Mn3CoAs2 (space group P4/nmm) by DFT-r2SCAN => net magnetic moment μ 0.69 μ_B/atom